We ran DFT (r2SCAN) on Ba2Zn4Ga (space group P21/m) and found that its elastic tensor component C44 is 15.8 GPa, its elastic tensor component C55 is 10.8 GPa, its elastic tensor component C66 is 8.9 GPa, its elastic tensor component C15 is -6.2 GPa, its elastic tensor component C25 is -8.8 GPa and its elastic tensor component C35 is 5.3 GPa. We ran DFT (r2SCAN) on rhombohedral BaCa2Al9 (space group No. 166) and found that its elastic tensor component C11 is 100 GPa, its elastic tensor component C12 is 36.3 GPa, its elastic tensor component C13 is 36.5 GPa, its elastic tensor component C33 is 119 GPa, its elastic tensor component C44 is 36.7 GPa and its elastic tensor component C14 is -7.0 GPa.